Compound; Symmetry; Theory; Result
Tb(OH)2Cl; No. 11; r2SCAN+rVV10; "mean on site force constant (Tb) 223 N/m; mean on site force constant (O) 388 N/m; mean on site force constant (H) 278 N/m; mean on site force constant (Cl) 65 N/m"
C14H12BrNO2; No. 7; r2SCAN+rVV10; "energy above hull 265 meV/atom; cohesive energy 5.04 eV/atom; density 1.72 g/cm³"